Computed values

* CaSe₂ (#15): AM05 average volume per atom 25.3 Å³/atom
* HfRh₄Zn₂Ge (#123): DFT-r2SCAN DOS at E_F with SOC 0.21 per eV per atom
* Pu(HPO3)2 (P-3m1): r2SCAN+rVV10 shortest H–P distance 1.40 Å, shortest P–O distance 1.52 Å, shortest Pu–O distance 2.22 Å
* Zn–Mg–Sn–In–O glass (15.7 at.% Zn, 11.8 at.% Mg, 9.6 at.% Sn, 6.5 at.% In and 56.4 at.% O): r2SCAN+rVV10 (remark: a learned potential made the glass) high-frequency dielectric constant 3.98, static dielectric constant ε_0 13.1
* AcRhH₆ (#166), -1% biaxial strain in the (0001) plane: DFT-PBEsol E(ε) − E(0) 0.891 meV per atom, direction-averaged in-plane stress σ_ip (positive for tension) -1.498 GPa
* LaNiO6At (P312), neutral H interstitial, 27-atom cell: DFT-r2SCAN calculated widest band gap in the vicinity of the Fermi level 0.247 eV, calculated HOMO-LUMO gap 0.143 eV
* sinnerite (Cu₆As₄S₉), point defect Ge_As, site 1a at 0.26 0.75 1.0, in the growth that favours it most: r2SCAN with HSE06 band edges formation energy at the VBM for charge state 0 0.74 eV, formation energy at the VBM for charge state -1 0.78 eV
* Ba₂VO(PO₄)₂ (#15): r2SCAN+U Ba root mean square displacement (1D RMSD) at 0 K 0.039 Å, V root mean square displacement (1D RMSD) at 0 K 0.040 Å, P root mean square displacement (1D RMSD) at 0 K 0.042 Å, O root mean square displacement (1D RMSD) at 0 K 0.063 Å
* SrRu₂GeAs (#107): DFT-HSE06 density of electronic states g(E) within roughly 0.4 eV on either side of the Fermi level 0.375 states/eV per atom
* MgPd₄Sn₃ (#139): DFT-r2SCAN ρλ product along the least favorable axis 15.9 ×10⁻¹⁶ Ω m²
* BaMg₁₂Au₆ (#166): DFT-r2SCAN ρ_calc 6.28 g/cm^3, energy above the lowest-energy combination of other phases 33 meV per atom, cohesion energy 2.75 eV atom⁻¹, N(E_F) 0.38 per eV per atom
* Mg₆In₅Bi (#65): DFT-r2SCAN hyperbolic bandwidth 0.00 eV, interband ε_2 averaged over 800–2500 nm 42
* Sr₂Zn₂Sb₂O (#194): DFT-r2SCAN electron polaron coupling constant α 0.643, e⁻ polaron binding energy 18 meV, electron polaron mass 0.31 m₀, hole polaron coupling constant (Froehlich alpha) 0.588, hole-polaron binding energy E_b 17 meV, h⁺ polaron eff. mass 0.36 m₀
* BaCu₃O₄ (#65), (001) face: r2SCAN+U+rVV10 VBM depth below vacuum 2.57 eV
* lithium niobite (#160), point defect V_Li, in the growth that favours it most: r2SCAN with HSE06 band edges defect formation energy with E_F halfway between the VBM and CBM -0.58 eV
* molybdenum tribromide (#193): r2SCAN with spin–orbit coupling magnetic anisotropy constant K -0.55 MJ/m³, magneto-crystalline anisotropy energy E_MCA -0.41 meV per magnetic atom